{"compound": "Hf2GeSiO8", "space_group": "Pm", "method": "PET-OMat-S (machine-learned potential)", "conventional cell volume [Å³]": 129.2, "number of formula units Z": 1}
{"compound": "Ge4SeTe3", "space_group": "Pm", "method": "PET-MAD-S 1.6 (machine-learned potential)", "conventional cell volume [Å³]": 216.3, "number of formula units Z": 1}
{"compound": "CoPdGe2", "space_group": "P21, #4", "method": "DFT (PBEsol)", "conventional cell volume [Å³]": 110.5, "number of formula units Z": 2}
{"compound": "V6TcSi", "space_group": "Pm-3, #200", "method": "DFT (r2SCAN)", "conventional cell volume [Å³]": 105.4, "number of atoms in the cell": 8}
{"compound": "FeV2C2", "space_group": "Pnnm", "method": "DFT (PBE)", "conventional cell volume [Å³]": 179.2, "number of formula units Z": 4}
{"compound": "TaNiCu2", "space_group": "Pmmn, #59", "method": "SevenNet-l3i5 (machine-learned potential)", "conventional cell volume [Å³]": 104.0, "number of formula units Z": 2}
{"compound": "SrCaZr2O6", "space_group": "P4/mmm, #123", "method": "SevenNet-0+D3(BJ) (machine-learned potential)", "conventional cell volume [Å³]": 143.8, "number of atoms in the cell": 10}
{"compound": "CoCdSi2As2", "space_group": "R3m, #160", "method": "DFT (PBEsol)", "conventional cell volume (hexagonal axes, Z = 3) [Å³]": 313.5}
{"compound": "Zn3Ga", "space_group": "Pm-3m, #221", "method": "DFT (PBEsol)", "conventional cell volume [Å³]": 59.64, "number of atoms in the cell": 4}
{"compound": "K2NaAuTe2", "space_group": "Ibam, #72", "method": "DFT (PBE)", "conventional cell volume (Z = 4) [Å³]": 945.4}
{"compound": "In3AlP2Sb2", "space_group": "P3m1, #156", "method": "DFT (PBEsol)", "conventional cell volume [Å³]": 226.9, "number of formula units Z": 1}
{"compound": "GdAg2In", "space_group": "Fm-3m", "method": "DFT (PBEsol)", "conventional cell volume [Å³]": 331.7, "number of atoms in the cell": 16, "volume per atom [Å³]": 20.73}
{"compound": "Sc2N", "space_group": "P63mc, #186", "method": "PET-OMAD-S (machine-learned potential)", "conventional cell volume (6 atoms) [Å³]": 93.42, "volume per atom [Å³]": 15.57}
{"compound": "SnSSe", "space_group": "Cm, #8", "method": "PET-OMAD-S+D3(BJ) (machine-learned potential)", "conventional cell volume (18 atoms) [Å³]": 402.7}
{"compound": "KVTeO6", "space_group": "C2, #5", "method": "DFT (r2SCAN)", "conventional cell volume (Z = 8) [Å³]": 995.8}
{"compound": "LuNbO4", "space_group": "P4/nbm", "method": "DFT (PBEsol)", "conventional cell volume (12 atoms) [Å³]": 138.2}
{"compound": "VRe2", "space_group": "I4/mmm, #139", "method": "optB88-vdW", "conventional cell volume (6 atoms) [Å³]": 86.18, "volume per atom [Å³]": 14.36}
{"compound": "LaMg2GaO5", "space_group": "P-1, #2", "method": "DFT (r2SCAN)", "conventional cell volume [Å³]": 797.0, "number of atoms in the cell": 72}
{"compound": "Mg5HgO6", "space_group": "P4/mmm, #123", "method": "DFT (PBEsol)", "conventional cell volume [Å³]": 126.7, "number of formula units Z": 1}
{"compound": "V3O4", "space_group": "I41/amd", "method": "hybrid DFT (HSE06)", "conventional cell volume [Å³]": 298.5, "number of formula units Z": 4}
{"compound": "D019 MoCo3", "method": "EAM (force field)", "conventional cell volume (8 atoms) [Å³]": 97.70}
{"compound": "B2 RhGa", "method": "revPBE", "conventional cell volume [Å³]": 28.42, "number of formula units Z": 1}
{"compound": "RuCuNiAl3", "space_group": "P3m1", "method": "DFT (PBEsol)", "conventional cell volume (Z = 1) [Å³]": 75.75}
{"compound": "LaRh2B2O", "space_group": "I4/mmm, #139", "method": "vdW-DF3-opt1", "conventional cell volume (Z = 2) [Å³]": 150.7, "volume per atom [Å³]": 12.56}